Simulation summary

## WGa (P4/nmm, tetragonal)
r²SCAN results
cell volume (Z = 4): 124.2 Å³
volume per atom: 15.53 Å³

## NpP2BrO8 (P-1, triclinic)
r²SCAN results
cell volume: 199.0 Å³
number of atoms in the cell: 12

## Sr2PdAg (P4/mmm, tetragonal)
r²SCAN results
cell volume: 110.2 Å³
number of formula units Z: 1

## Y2RhGe6 (Cmce, orthorhombic)
r²SCAN results
cell volume: 1418 Å³
number of formula units Z: 8

## V3PdCu3Mg (P4mm, tetragonal)
PET-MAD-S 1.6 (machine-learned potential) results
cell volume (Z = 1): 108.4 Å³

## RaSnF6 (R-3, rhombohedral)
PET-MAD-S 1.6+D3(BJ) (machine-learned potential) results
cell volume (hexagonal axes): 364.5 Å³
number of formula units Z: 3

## platinum triiodide (C2/c, monoclinic)
r²SCAN+rVV10 results
cell volume (Z = 8): 1061 Å³

## MgPb2S3 (Immm, orthorhombic)
HSE results
cell volume (Z = 2): 283.6 Å³

## Sr2SbI (Fd-3m)
r²SCAN+rVV10 results
cell volume: 2518 Å³
number of formula units Z: 16

## Nb3Ru (Fm-3m)
r²SCAN results
cell volume (Z = 4): 265.9 Å³

## FeCoPt5 (R3m, rhombohedral)
GGA-PBEsol results
cell volume (hexagonal axes, Z = 3): 295.7 Å³
volume per atom: 14.08 Å³

## MoW5 (Cmmm)
GGA-PBE results
cell volume (Z = 2): 193.2 Å³

## Gd3Ni2Pb (Pmmn, orthorhombic)
r²SCAN results
cell volume (Z = 2): 286.3 Å³
volume per atom: 23.86 Å³

## SrBiO2Br (Cmcm, orthorhombic)
HSE06+D3 results
cell volume (20 atoms): 400.2 Å³
volume per atom: 20.01 Å³

## Sr2In (Cmcm, orthorhombic)
r²SCAN results
cell volume (12 atoms): 483.7 Å³

## Li5Mn3Al2O10 (P-1)
GGA-PBE results
cell volume (20 atoms): 180.0 Å³

## Ni2TeSe3 (Pm)
rev-vdW-DF2 results
cell volume: 114.5 Å³
number of formula units Z: 1

## PbCd2SeTe2 (Cm, monoclinic)
GGA-PBEsol results
cell volume (12 atoms): 423.4 Å³

## Mn3AsTe4 (I-42m, tetragonal)
PET-OMat-S (machine-learned potential) results
remark: not the ground state
cell volume (16 atoms): 513.3 Å³
volume per atom: 32.08 Å³

## AgSn (P4/nmm, tetragonal)
r²SCAN-L results
remark: doubtful: it relaxed to a cell whose proportions differ from the given one's by over 8%
cell volume (4 atoms): 90.78 Å³

## TaMoSe4 (P-6m2, hexagonal)
r²SCAN+rVV10 results
cell volume (6 atoms): 129.3 Å³

## PdC6N2H18Cl2 (C2/m)
r²SCAN+rVV10 results
cell volume (58 atoms): 535.9 Å³
volume per atom: 9.240 Å³

## Li4ZnCdCl8 (F-43m, cubic)
GGA-PBE results
cell volume: 1195 Å³
number of formula units Z: 4
volume per atom: 21.34 Å³

## GeSi2O6 (C222, orthorhombic)
PET-OMAD-S (machine-learned potential) results
cell volume (Z = 2): 264.0 Å³

## hexagonal GeSb2Te4 (R-3m)
GGA-PBE results
cell volume (hexagonal axes, Z = 3): 638.4 Å³

## Sc6AgIn5 (Cmmm, orthorhombic)
r²SCAN results
cell volume (24 atoms): 525.1 Å³

## LiMgSeI (R3m, rhombohedral)
r²SCAN+rVV10 results
cell volume (hexagonal axes, 12 atoms): 340.9 Å³

## aluminum monoselenide (C2/m, monoclinic)
CHGNet 0.3.0+D3(BJ) (machine-learned potential) results
cell volume (Z = 4): 194.8 Å³

## L12 Ni3Ge
GGA-PBEsol results
cell volume (Z = 1): 43.83 Å³
volume per atom: 10.96 Å³

## Ga6Al2Se5S3 (P3m1, trigonal)
LDA results
cell volume (16 atoms): 360.0 Å³

## Li2Mg2Rh2B (I4/mmm, tetragonal)
r²SCAN results
cell volume (14 atoms): 235.3 Å³

## AuYO2 (P4mm, tetragonal)
rev-vdW-DF2 results
cell volume (Z = 1): 56.28 Å³